formula; symmetry; case; theory; remark; result
LaYBiAs; R3m, No. 160; -; r2SCAN+rVV10; -; atomic volume 30.1 Å³/atom
LiFeMo2O8; P-1, No. 2; -; r2SCAN+U; -; "elastic stiffness constant C44 25.9 GPa; elastic stiffness constant C55 35.2 GPa; elastic stiffness constant C66 28.9 GPa; elastic stiffness constant C14 6.0 GPa; elastic stiffness constant C15 2.6 GPa; elastic stiffness constant C16 -5.5 GPa"
Li2YAlSeS3; Pm; -; PBEsol; -; "vt (polycrystal) 3.158 km s⁻¹; θD from elastic constants 394.8 K"
Fm-3m LaTe(100) on Fm-3m CeO2(111); -; -; r2SCAN+rVV10 with HSE06 band edges; this method failed a lab check: a barrier's change between two metals on one substrate; "φBn 0.705 eV; φBp 2.77 eV"
Ti2WNi; Fm-3m, No. 225; uniaxially strained by +1.5% along [001]; MACE-MPA-0 (machine-learned potential); -; atomic volume 14.8 Å³/atom
LiCa2NpO6; R3, No. 146; -; r2SCAN; -; "ΔE_hull 81 meV/atom; atomization energy per atom 5.62 eV per atom; mass per unit volume 5.31 g/cc; heat of formation with spin-orbit effects included -2.946 eV per atom"
In6Se7; P21/m, No. 11; (100) slab, InSe termination above Se; r2SCAN+rVV10; -; average surface stress (fxx + fyy)/2 (positive in tension) 0.5 N/m
Ti2BiAs; P63/mmc, No. 194; -; r2SCAN; -; "ε2^inter(0.5 eV) 57; ε2^inter(0.75 eV) 44; ε2^inter(1 eV) 33; ε2^inter(1.25 eV) 25; ε2^inter(1.5 eV) 20; ε2^inter(2 eV) 16"